Simulation summary

[HSE06] Sc2Ru4GaIn (P4/mmm) (remark: doubtful: it includes the strain energy of another functional's geometry): E_form = -0.48 eV atom⁻¹
[PBEsol] seligmannite CuPbAsS₃, chlorine atom occupying a sulfur lattice site (Cl_S) (site 3 of 4), substituted fraction x = 1/12: calculated E_LUMO − E_HOMO = 0.000 eV
[r2SCAN+rVV10] YPS₄ (#14): minimum phosphorus–sulfur bond distance d_min = 2.00 Å, minimum yttrium–sulfur bond distance d_min = 2.73 Å
[HSE06] Sn₆Pb₅Si₅ (#156): near-Fermi-level density of states (DOS, window half-width ≈ 0.4 eV) = 0.167 states/eV per atom
[HSE06] Li₂PbSnS₂Se₂ (#3): calculated energy gap = 2.63 eV
[r2SCAN+U+rVV10] V6O5F19 (P1): E_form = -2.73 eV atom⁻¹
[r²SCAN] In2Ga2BAs5 (I-4m2): unit-cell parameter a = 3.968 Å, cell length c = 29.11 Å, crystallographic density D_x = 5.466 g/cc, average nearest-neighbor distance = 2.416 Å, minimum first-shell distance around In = 2.589 Å, largest In–ligand distance in the first coordination shell = 2.600 Å
[r²SCAN] Fe₃Sb (#194): E_form = 0.07 eV atom⁻¹